Simulation summary

According to vdW-DF-cx, the Ag-Al compound AgAl$_{4}$ [I4/mmm, No. 139] has a unit cell volume (10 atoms) of 163.6 Å³.

At the HSE06 level, the Y-Zn-Ga compound YZnGa [P6$_{3}$mc, No. 186] shows a unit cell volume (Z = 2) of 121.4 Å³.

According to r2SCAN, Mn(O2)2 [P2/m] has a unit cell volume of 51.85 Å³ and a number of formula units Z of 1.

According to PBEsol, the Ni-Al compound Ni$_{3}$Al$_{5}$ [P4/mmm, No. 123] has a cell volume V of 101.8 Å³ and a number of atoms in the cell of 8.